First-principles data

When Gd2O7Zr2 (C2/m) is calculated with r2SCAN, the gadolinium 5d occupation number per atom is 1.2, the occupied Gd 5d band center relative to the valence band maximum is -2.09 eV, the gadolinium 4f occupation number per atom is 7.1, the occupied Gd 4f band center relative to the valence band maximum is -1.81 eV, the zirconium 4d occupation number per atom is 1.8 and the occupied Zr 4d band center relative to the valence band maximum is -2.33 eV.
We ran r2SCAN on Y3Al2Ge4 (P-1) and found that its absorptive part ε2 of the interband dielectric function averaged from 800 to 2500 nm is 36.
We ran r²SCAN+rVV10 on C6H6CuN5 (Pmmn) and found that its E_above_hull is 281 meV atom⁻¹, its atomization energy per atom is 4.81 eV per atom and its volumetric mass density is 1.70 g cm⁻³.
When B4Mn (Pnnm) is calculated with r2SCAN, the Im ε_inter at ħω = 0.5 eV is 11, the Im ε_inter at ħω = 0.75 eV is 14, the Im ε_inter at ħω = 1 eV is 15, the Im ε_inter at ħω = 1.25 eV is 15, the Im ε_inter at ħω = 1.5 eV is 10 and the Im ε_inter at ħω = 2 eV is 13.
When BaTiTeO6 (P-31c) is calculated with r²SCAN shifted to the HSE06 gap, the refractive index in the long-wavelength limit is 1.90, the high-frequency relative permittivity is 3.60, the optical constant n at 589 nm is 1.94, the long-wavelength Δn is 0.080, the Δn at 589 nm is 0.090 and the Abbe number is 32.
We ran r²SCAN with HSE06 band edges on Li incorporated on the Sr sublattice (Li_Sr) in scheelite O4SrW and found that its (-1/0) charge transition level above the VBM is 1.12 eV and its (-1/0) charge transition level below the CBM is 4.92 eV.
We ran r2SCAN on Mn3Rh4Si (I4/mmm) and found that its B0 is 194 GPa.
When Ga on Ti's site next to Ga on Ti's site in rutile TiO2 (P42/mnm) is calculated with HSE06 (remark: sensitive to the host's soft mode; Ga_Ti–Ga_Ti can rearrange into a lower defect), the total magnetization for charge state q = 0 is 0 μB and the total magnetization for charge state q = -2 is 0 μB.
We ran r2SCAN on AgEuF6Fr2 (Fm-3m) and found that its magnetic moment is 0.00 μB/atom.
We ran r²SCAN+U on the (010) Ni2O7V2 surface (C2/m) (Ni termination above 2 O) and found that its μ_loc (topmost Ni atoms) is 1.59 μB.
We ran r2SCAN on ordered SrIn0.5Al1.5 (Cm) and found that its ΔHf is -0.37 eV per atom.
When Ir3SiY3 (C2/m) is calculated with r2SCAN, the Vzz(Si) is 1.58 ×10²¹ V/m² and the EFG asymmetry (Si) is 0.19.
When CePu2Rb3Se6 (C2/m) is calculated with r²SCAN+rVV10 shifted to the HSE06 gap, the refractive index at 589 nm nearly normal to the ab plane is 2.10, the refractive index for 589 nm light polarised at an angle of 4° to the a-axis is 2.31 and the nb(589 nm) is 2.35.
When AuC2SnTi4 (P-6m2) is calculated with PBEsol (remark: doubtful), the electron-phonon coupling constant λ is 0.636.
We ran r²SCAN with HSE06 band edges on a substitutional Br dopant (Br_C) in C (Fd-3m) and found that its zero-phonon line (ZPL) for hole capture at q = 0 is 3.05 eV, its reorganisation energy λ for hole capture by a centre of charge 0 is 0.61 eV, its average phonon energy for hole capture in charge state 0 is 72 meV, its lower bound on the Huang–Rhys factor S for hole capture in charge state 0 is 8.4, its crossing-point barrier for nonradiative multiphonon hole capture by the center in charge state 0 is 2.44 eV and its free-to-bound emission peak (radiative hole capture, initial q = 0) is 2.44 eV.
We ran r2SCAN on the (100) surface of MgMo2O7 (P21/c) (ending in O over O and Mo) and found that its E_surf is 0.49 J m-2.